We ran HSEsol on VCu3 (Fm-3m) and found that its volume of the unit cell (Z = 4) is 187.2 Å³.